Simulation summary

According to r2SCAN, ullmannite-type PdSbTe has an average phonon frequency of the Pd atoms of 129 cm^-1, an average phonon frequency of the Sb atoms of 119 cm^-1 and an average phonon frequency of the Te atoms of 112 cm^-1.
According to r2SCAN, Sc2InS4 in #227 has an average phonon frequency of the Sc atoms of 193 cm^-1, an average phonon frequency of the In atoms of 115 cm^-1 and an average phonon frequency of the S atoms of 228 cm^-1.
At the r2SCAN level, LaTeF in #194 shows an average phonon frequency of the La atoms of 110 cm^-1, an average phonon frequency of the Te atoms of 97 cm^-1 and an average phonon frequency of the F atoms of 238 cm^-1.
According to r2SCAN, NaPO3NH3 in #173 has an average phonon frequency of the Na atoms of 190 cm^-1, an average phonon frequency of the P atoms of 618 cm^-1, an average phonon frequency of the O atoms of 484 cm^-1, an average phonon frequency of the N atoms of 697 cm^-1 and an average phonon frequency of the H atoms of 1748 cm^-1.
At the r2SCAN level, Rb2U2O7 in #14 shows an average phonon frequency of the Rb atoms of 88 cm^-1, an average phonon frequency of the U atoms of 154 cm^-1 and an average phonon frequency of the O atoms of 371 cm^-1.
At the r2SCAN level, K2Ag2GeS4 in Fddd shows an average phonon frequency of the K atoms of 98 cm^-1, an average phonon frequency of the Ag atoms of 79 cm^-1, an average phonon frequency of the Ge atoms of 207 cm^-1 and an average phonon frequency of the S atoms of 229 cm^-1.
At the r2SCAN+rVV10 level, PtTe2F in #12 shows an average phonon frequency of the Pt atoms of 121 cm^-1, an average phonon frequency of the Te atoms of 135 cm^-1 and an average phonon frequency of the F atoms of 211 cm^-1.
According to r2SCAN, Zr5Ir3 in #193 has an average phonon frequency of the Zr atoms of 151 cm^-1 and an average phonon frequency of the Ir atoms of 96 cm^-1.
At the r2SCAN level, AgPd(SO4)2 in #12 shows a ⟨ωph⟩ of 459 cm^-1, a Debye temperature from the mean lattice vibrational frequency of 880 K, a width of the largest phonon bandgap of 170 cm^-1, a phonon zero-point energy EZP of 85.3 meV/atom and a specific heat capacity at constant volume cV (T = 298 K) of 0.498 kJ/(kg K).
At the r2SCAN+U level, Li3FeF6 in #33 shows an average phonon frequency of the Li atoms of 358 cm^-1, an average phonon frequency of the Fe atoms of 279 cm^-1 and an average phonon frequency of the F atoms of 289 cm^-1.
At the r2SCAN+U level, FeInF6 in #163 shows an average phonon frequency of the Fe atoms of 281 cm^-1, an average phonon frequency of the In atoms of 179 cm^-1 and an average phonon frequency of the F atoms of 299 cm^-1.
At the r2SCAN level, InAlRuO6 in #163 shows a ⟨ωph⟩ of 397 cm^-1, a Debye temperature from the mean lattice vibrational frequency of 762 K, a width of the largest phonon bandgap of 36 cm^-1, a phonon zero-point energy EZP of 73.8 meV/atom and a specific heat capacity at constant volume cV (T = 298 K) of 0.481 kJ/(kg K).
At the r2SCAN+rVV10 level, CsPSeS2 in Immm shows an average phonon frequency of the Cs atoms of 59 cm^-1, an average phonon frequency of the P atoms of 389 cm^-1, an average phonon frequency of the Se atoms of 139 cm^-1 and an average phonon frequency of the S atoms of 217 cm^-1.
According to r2SCAN+U, AgMnPdO4 in #74 has an average phonon frequency of the Ag atoms of 101 cm^-1, an average phonon frequency of the Mn atoms of 259 cm^-1, an average phonon frequency of the Pd atoms of 252 cm^-1 and an average phonon frequency of the O atoms of 441 cm^-1.
At the r2SCAN+U level, Ca5VO6 in #12 shows an average phonon frequency of the Ca atoms of 250 cm^-1, an average phonon frequency of the V atoms of 212 cm^-1 and an average phonon frequency of the O atoms of 365 cm^-1.
At the r2SCAN level, MnCo6Al5 in #65 shows an average phonon frequency of the Mn atoms of 243 cm^-1, an average phonon frequency of the Co atoms of 223 cm^-1 and an average phonon frequency of the Al atoms of 328 cm^-1.
At the r2SCAN level, K2VO2(PO4) in #14 shows an average phonon frequency of the K atoms of 119 cm^-1, an average phonon frequency of the V atoms of 384 cm^-1, an average phonon frequency of the P atoms of 630 cm^-1 and an average phonon frequency of the O atoms of 472 cm^-1.
According to r2SCAN, YB4 in #127 has an average phonon frequency of the Y atoms of 160 cm^-1 and an average phonon frequency of the B atoms of 668 cm^-1.
At the r2SCAN level, PdGeF6 in P-31c shows an average phonon frequency of the Pd atoms of 155 cm^-1, an average phonon frequency of the Ge atoms of 309 cm^-1 and an average phonon frequency of the F atoms of 338 cm^-1.
At the r2SCAN level, Ca3Gd4O9 in #146 shows an average phonon frequency of the Ca atoms of 208 cm^-1, an average phonon frequency of the Gd atoms of 141 cm^-1 and an average phonon frequency of the O atoms of 350 cm^-1.
At the r2SCAN+U level, BiNiSbO6 in #102 shows an average phonon frequency of the Bi atoms of 159 cm^-1, an average phonon frequency of the Ni atoms of 223 cm^-1, an average phonon frequency of the Sb atoms of 232 cm^-1 and an average phonon frequency of the O atoms of 445 cm^-1.
According to r2SCAN, thiospinel Ni2CoS4 has an average phonon frequency of the Ni atoms of 218 cm^-1, an average phonon frequency of the Co atoms of 202 cm^-1 and an average phonon frequency of the S atoms of 272 cm^-1.
At the r2SCAN level, ThCr2Si2-type BaRh2As2 shows an average phonon frequency of the Ba atoms of 76 cm^-1, an average phonon frequency of the Rh atoms of 159 cm^-1 and an average phonon frequency of the As atoms of 172 cm^-1.
At the r2SCAN level, In2(HPO3)3 in P63/m shows an average phonon frequency of the In atoms of 165 cm^-1, an average phonon frequency of the H atoms of 1451 cm^-1, an average phonon frequency of the P atoms of 592 cm^-1 and an average phonon frequency of the O atoms of 488 cm^-1.